Simulation summary

compound  symmetry  theory  result
Ni3SiP  Pmc21  r2SCAN meta-GGA  distance to the convex hull 90 meV per atom; cohesive energy Ec 4.83 eV/atom; DOS at EF 0.39 per eV per atom; band value of the electronic specific heat coefficient 4.55 mJ/(mol K²); density 6.23 g/cc
La4Rh3Pd  Pmm2  r2SCAN meta-GGA  distance to the convex hull 23 meV per atom; cohesive energy Ec 5.32 eV/atom; DOS at EF 0.40 per eV per atom; band value of the electronic specific heat coefficient 7.52 mJ/(mol K²); density 8.38 g/cc
CaAg₂BiSb  P4/nmm  r2SCAN+rVV10  distance to the convex hull 122 meV per atom; cohesive energy Ec 3.14 eV/atom; DOS at EF 0.21 per eV per atom; band value of the electronic specific heat coefficient 2.50 mJ/(mol K²); density 7.51 g/cc; formation enthalpy with spin-orbit coupling -0.346 eV/atom
Mo₂Ga₃Al₄  C2/m  r2SCAN meta-GGA  distance to the convex hull 72 meV per atom; cohesive energy Ec 4.00 eV/atom; DOS at EF 0.30 per eV per atom; band value of the electronic specific heat coefficient 6.39 mJ/(mol K²); density 6.24 g/cc
HfZr₂RhAu₂Al₃  Amm2  r2SCAN meta-GGA  distance to the convex hull 0.0 meV per atom; cohesive energy Ec 5.35 eV/atom; DOS at EF 0.42 per eV per atom; band value of the electronic specific heat coefficient 8.91 mJ/(mol K²); density 9.65 g/cc; formation enthalpy with spin-orbit coupling -0.844 eV/atom
La2Pd3AuAs4  P-4m2  r2SCAN meta-GGA  distance to the convex hull 23 meV per atom; cohesive energy Ec 4.44 eV/atom; DOS at EF 0.35 per eV per atom; band value of the electronic specific heat coefficient 8.2 mJ/(mol K²); density 9.01 g/cc; formation enthalpy with spin-orbit coupling -0.932 eV/atom
Au₄Zn₅Al  C2/m  r2SCAN meta-GGA  distance to the convex hull 72 meV per atom; cohesive energy Ec 2.66 eV/atom; DOS at EF 0.22 per eV per atom; band value of the electronic specific heat coefficient 5.2 mJ/(mol K²); density 12.22 g/cc; formation enthalpy with spin-orbit coupling -0.204 eV/atom
Rh₂SbTe₃  Pm  r2SCAN meta-GGA  distance to the convex hull 22 meV per atom; cohesive energy Ec 3.86 eV/atom; DOS at EF 0.46 per eV per atom; band value of the electronic specific heat coefficient 6.42 mJ/(mol K²); density 8.31 g/cc; formation enthalpy with spin-orbit coupling -0.482 eV/atom
Li₃Rh₂PaS₆  C2/m  r2SCAN meta-GGA  distance to the convex hull 68 meV per atom; cohesive energy Ec 4.56 eV/atom; DOS at EF 0.22 per eV per atom; band value of the electronic specific heat coefficient 6.2 mJ/(mol K²); density 5.25 g/cc; formation enthalpy with spin-orbit coupling -1.254 eV/atom
Hf₄PdGa  I422  r2SCAN meta-GGA  distance to the convex hull 54 meV per atom; cohesive energy Ec 5.83 eV/atom; DOS at EF 0.84 per eV per atom; band value of the electronic specific heat coefficient 11.88 mJ/(mol K²); density 12.61 g/cc; formation enthalpy with spin-orbit coupling -0.438 eV/atom
Sc₃Cu₈  C2/m  r2SCAN meta-GGA  distance to the convex hull 72 meV per atom; cohesive energy Ec 4.09 eV/atom; DOS at EF 0.45 per eV per atom; band value of the electronic specific heat coefficient 11.7 mJ/(mol K²); density 6.88 g/cc
Mg₅IrPd₄  P4/mmm  r2SCAN meta-GGA  distance to the convex hull 8 meV per atom; cohesive energy Ec 3.86 eV/atom; DOS at EF 0.27 per eV per atom; band value of the electronic specific heat coefficient 6.5 mJ/(mol K²); density 7.94 g/cc; formation enthalpy with spin-orbit coupling -0.644 eV/atom
AgTi₂Te₄  P1̄  r2SCAN+rVV10  distance to the convex hull 47 meV per atom; cohesive energy Ec 3.95 eV/atom; DOS at EF 0.18 per eV per atom; band value of the electronic specific heat coefficient 2.94 mJ/(mol K²); density 6.54 g/cc; formation enthalpy with spin-orbit coupling -0.659 eV/atom
La₃Co₂Al₃  C2/m  r2SCAN meta-GGA  distance to the convex hull 60 meV per atom; cohesive energy Ec 4.34 eV/atom; DOS at EF 0.49 per eV per atom; band value of the electronic specific heat coefficient 9.12 mJ/(mol K²); density 5.74 g/cc
Sr₁₁Ga₄Sn₃  Fm3̄m  r2SCAN meta-GGA  distance to the convex hull 16 meV per atom; cohesive energy Ec 2.86 eV/atom; DOS at EF 0.41 per eV per atom; band value of the electronic specific heat coefficient 17.3 mJ/(mol K²); density 4.16 g/cc; formation enthalpy with spin-orbit coupling -0.591 eV/atom
Ti3Ta  Pmm2  r2SCAN meta-GGA  distance to the convex hull 80 meV per atom; cohesive energy Ec 5.42 eV/atom; DOS at EF 1.15 per eV per atom; band value of the electronic specific heat coefficient 10.80 mJ/(mol K²); density 7.67 g/cc; formation enthalpy with spin-orbit coupling 0.076 eV/atom
Rh₇Pt₂  P3̄1m  r2SCAN meta-GGA  distance to the convex hull 8 meV per atom; cohesive energy Ec 5.51 eV/atom; DOS at EF 1.50 per eV per atom; band value of the electronic specific heat coefficient 31.86 mJ/(mol K²); density 14.56 g/cc; formation enthalpy with spin-orbit coupling -0.014 eV/atom
YMgAgIn  F-43m  r2SCAN meta-GGA  distance to the convex hull 33 meV per atom; cohesive energy Ec 3.18 eV/atom; DOS at EF 0.32 per eV per atom; band value of the electronic specific heat coefficient 3.04 mJ/(mol K²); density 6.21 g/cc
Ag7Zn2Ga3  P2/m  r2SCAN meta-GGA  distance to the convex hull 92 meV per atom; cohesive energy Ec 2.57 eV/atom; DOS at EF 0.27 per eV per atom; band value of the electronic specific heat coefficient 7.7 mJ/(mol K²); density 8.97 g/cc
FeNi₅Al₆  Cmmm  r2SCAN meta-GGA  distance to the convex hull 10 meV per atom; cohesive energy Ec 4.73 eV/atom; DOS at EF 0.36 per eV per atom; band value of the electronic specific heat coefficient 10.1 mJ/(mol K²); density 6.00 g/cc
Fe₂Sb₃Se  Pm  r2SCAN meta-GGA  distance to the convex hull 121 meV per atom; cohesive energy Ec 3.26 eV/atom; DOS at EF 0.37 per eV per atom; band value of the electronic specific heat coefficient 5.22 mJ/(mol K²); density 7.65 g/cc; formation enthalpy with spin-orbit coupling -0.014 eV/atom
Nb₂NiRh  P4/mmm  r2SCAN meta-GGA  distance to the convex hull 55 meV per atom; cohesive energy Ec 6.04 eV/atom; DOS at EF 0.89 per eV per atom; band value of the electronic specific heat coefficient 8.36 mJ/(mol K²); density 9.72 g/cc
Y₂Sc₅  C2/m  r2SCAN meta-GGA  distance to the convex hull 94 meV per atom; cohesive energy Ec 3.96 eV/atom; DOS at EF 1.04 per eV per atom; band value of the electronic specific heat coefficient 17.15 mJ/(mol K²); density 3.45 g/cc
MnFe₂P  I4̄  r2SCAN meta-GGA  distance to the convex hull 109 meV per atom; cohesive energy Ec 4.28 eV/atom; DOS at EF 0.46 per eV per atom; band value of the electronic specific heat coefficient 4.28 mJ/(mol K²); density 6.96 g/cc